First-principles data

[r2SCAN+U] Ca3LaTi4O12 (space group Pm): DOS at EF = 0.15 per eV per atom
[r2SCAN meta-GGA] Ir12In2Si7 (space group P-6): DOS at EF = 0.35 per eV per atom
[r2SCAN meta-GGA] ZrPd5As (space group P4/mmm): DOS at EF = 0.37 per eV per atom
[r2SCAN meta-GGA] CoAuSe2 (space group P6_3/mmc): DOS at EF = 0.060 per eV per atom
[r2SCAN meta-GGA] ZrMnPt2 (space group I4/mmm): DOS at EF = 0.26 per eV per atom
[r2SCAN meta-GGA] Ca12Ag6Al (space group Im-3): DOS at EF = 0.75 per eV per atom
[r2SCAN meta-GGA] Y6PtSe4 (space group Cmcm): DOS at EF = 0.41 per eV per atom
[r2SCAN meta-GGA] Ca3Au2Zn (space group P4/mmm): DOS at EF = 0.70 per eV per atom
[r2SCAN meta-GGA] Ca2NiPdSn4 (space group Amm2): DOS at EF = 0.33 per eV per atom
[r2SCAN meta-GGA] ZrTa2Mn3 (space group P4/mmm): DOS at EF = 0.59 per eV per atom
[r2SCAN meta-GGA] BaLaPt2Zn2 (space group P-3m1): DOS at EF = 0.72 per eV per atom
[r2SCAN meta-GGA] Cu5Ge2 (space group R-3m): DOS at EF = 0.31 per eV per atom
[r2SCAN meta-GGA] Sr6Mg3Zn (space group P2_1/m): DOS at EF = 0.91 per eV per atom
[r2SCAN meta-GGA] Sc4Ni2PdAg (space group R-3m): DOS at EF = 0.64 per eV per atom
[r2SCAN meta-GGA] Sr5Ir2Ga5 (space group C2/m): DOS at EF = 0.70 per eV per atom
[r2SCAN meta-GGA] Zr3Nb3Ru10B4 (space group Amm2): DOS at EF = 0.23 per eV per atom
[r2SCAN meta-GGA] Yb2O2Se (space group P-3m1): DOS at EF = 0.94 per eV per atom
[r2SCAN meta-GGA] Hf4Ni2SbAs (space group Pm): DOS at EF = 0.65 per eV per atom
[r2SCAN meta-GGA] PrFeSi (space group P4/nmm): DOS at EF = 0.68 per eV per atom
[r2SCAN meta-GGA] NaPdNp2Se4 (space group Cmcm): DOS at EF = 0.43 per eV per atom
[r2SCAN+rVV10] HgV4Te8 (space group F-43m): DOS at EF = 0.30 per eV per atom
[r2SCAN meta-GGA] Ta2Nb (space group I4/mmm): DOS at EF = 1.30 per eV per atom
[r2SCAN meta-GGA] Y3Mg3CuZnGa (space group P-6): DOS at EF = 0.67 per eV per atom
[r2SCAN meta-GGA] Hf3ZrN4 (space group P6_3/mmc): DOS at EF = 0.21 per eV per atom